Na3La2TiS6 (C2/m) by HSE06 hybrid DFT => calculated band gap Eg 2.3 eV
YCuAl (P-62m), (10-10)-oriented surface, terminated by Y over Cu by r2SCAN meta-GGA => outward relaxation of surface Y atoms relative to the slab center -0.13 Å
BaCrAsO6 (P312) by HSE06 hybrid DFT => electronic contribution to the dielectric constant 4.27, refractive index 2.07, double refraction 0.332, below-bandgap Fresnel reflectance 0.121, electronic part of the polarisability (αel) 15.2 Å³ per formula unit
PbZrO4 (I4_1md), temp. 300 K by r2SCAN meta-GGA => phonon thermal conductivity along the a axis 9.6 W/(m K), lattice thermal conductivity κl in the b direction 9.6 W/(m K), phonon thermal conductivity parallel to c 11 W/(m K)
Pd3Pt2Ni3 (R3m) by EAM (force field) => incompressibility 191 GPa
WZnAl2 (I-4m2), Zr replacing W (ZrW), 1 out of 9 by HSE06 hybrid DFT => ΔE_sub -0.3 eV
Rb2CuBr2Cl2 (Cmce), (100) surface, ending in Br over Rb by r2SCAN+rVV10 => directionally averaged tensile surface stress 0.1 N/m
C8H13CuN5O7 (P-1) by r2SCAN+rVV10 => net magnetization 0.039 T
GeRe2O6 (Pbcn) by Boltzmann equation in r2SCAN (remark: without scattering by spins) => ratio of maximum to minimum directional lattice thermal conductivity at 300 K from the Boltzmann transport equation with the r2SCAN functional 1.71, lowest principal lattice thermal conductivity at 300 K from the phonon Boltzmann equation with r2SCAN force constants 18.55 W/(m K), average lattice thermal conductivity at 300 K (r2SCAN) 24.8 W/(m K)
GeTe(100) (Fm-3m)/BaSnO3(100) (Pm-3m) by r2SCAN+rVV10 with HSE06 band edges => valence band offset of GeTe with respect to BaSnO3 3.18 eV, conduction band offset of GeTe with respect to BaSnO3 0.875 eV
Ba4PdCuZn2 (P-6m2) by r2SCAN+rVV10 (remark: metallic, and in good metals electrons carry most of the heat) => ratio of bulk to shear moduli (K/G) 3.28, P-wave velocity VP 2.17 km s⁻¹, transverse sound velocity 1.01 km s⁻¹, mean sound velocity vm 1.14 km s⁻¹, θ_Debye 102 K, glass limit of κ_lat 0.21 W/(m K)
Ni2SbTe2 (P63/mmc) by r2SCAN+rVV10 => elongation of the equilibrium crystal shape 1, flatness of the Wulff construction 3.222, largest {hkl} Wulff area fraction 61 %, area-weighted mean surface energy from the Wulff construction 0.49 J/m2, ΔEf (5 nm particle) -0.180 eV/atom, sphericity of the Wulff shape 0.74
Na8SnSb4 (Fd-3m) by r2SCAN+rVV10 => ratio of bulk to shear moduli (K/G) 2.10, P-wave velocity VP 3.28 km s⁻¹, transverse sound velocity 1.77 km s⁻¹, mean sound velocity vm 1.98 km s⁻¹, θ_Debye 188 K, glass limit of κ_lat 0.39 W/(m K)
LaNiAl4Ge2 (R-3m) by r2SCAN meta-GGA => 400–700 nm absorption cross section per volume of a sphere in water in the small-particle limit 12 μm²/μm³, 700–1350 nm absorption cross section per volume of a sphere in water in the small-particle limit 5.3 μm²/μm³
BiSbAs (C2/m) by r2SCAN+rVV10 => average volume of bismuth atoms by Bader partitioning 31.1 Å3, average volume of antimony atoms by Bader partitioning 28.8 Å3, average volume of arsenic atoms by Bader partitioning 28.9 Å3
K3InI4 (Cmmm) by r2SCAN+rVV10 => energy separation ΔE to the next valence band 1.07 eV
Ba2Zn5Ge3 (Ibam) by r2SCAN meta-GGA => wavelength at the reflectance minimum 670 nm, dip reflectivity R_dip 48 %
Rb2PtSe2 (Immm) by r2SCAN+rVV10 => mean vibrational wavenumber of the Rb sublattice 78 cm⁻¹, mean vibrational wavenumber of the Pt sublattice 113 cm⁻¹, mean vibrational wavenumber of the Se sublattice 150 cm⁻¹
NaBa2O6Cl (Fm-3m) by MACE-MPA-0 (machine-learned potential) => mean atomic volume 15 Å^3/atom
TiSi3O8 (Cmmm) by DFT (PBEsol) => Debye temperature from elastic constants 1033 K
Na5ICl4 (I4/m) by r2SCAN+rVV10 => E_f -2.0 eV/atom
BaCr2S3 (Cmcm) by HSE06 hybrid DFT => calculated band gap Eg 0.8 eV
Ba7I2F12 (P-6) by r2SCAN meta-GGA => theoretical density 5.48 g/cm³, energy relative to the most stable decomposition products 23 meV/atom, cohesive energy per atom 5.18 eV/atom
Hf3Fe2Ga4 (C2/m) by r2SCAN meta-GGA => ρλ along the worst axis 35.2 ×10⁻¹⁶ Ω m²